As measured, NbTi2 (phase not stated) has a band gap of 0 eV (a metal, no gap). tetragonal NbTi<sub>2</sub> in I4/mmm was studied in hybrid DFT (HSE06), where its computed band-gap energy equals 0.00 eV.